DFT results

Cu2MgSnSe4 (Pmn21)
functional: r2SCAN shifted to the HSE06 gap
refractive index at 589 nm (along a): 2.86
refractive index at 589 nm (along b): 3.33
refractive index at 589 nm (along c): 3.08

PdSBrCl (P1̄, #2)
functional: r2SCAN+rVV10 shifted to the HSE06 gap
refractive index at 589 nm (at 26° from a): 2.52
refractive index at 589 nm (at 38° from b): 2.80
refractive index at 589 nm (nearly perpendicular to the ab plane): 3.18

KBC₉N₃F₅ (P2₁/c, #14)
functional: r2SCAN shifted to the HSE06 gap
refractive index at 589 nm (along b): 1.51
refractive index at 589 nm (perpendicular to the bc plane): 1.65
refractive index at 589 nm (along c): 1.70

Ru₂CaO₆ (P3̄1m, #162)
functional: r2SCAN shifted to the HSE06 gap
refractive index at 589 nm (across c): 3.20
refractive index at 589 nm (along c): 2.58